DFT results

1. Ba1 H4 Se3 (Pmc2₁): r²SCAN+rVV10 electron effective mass m* 0.74 m_0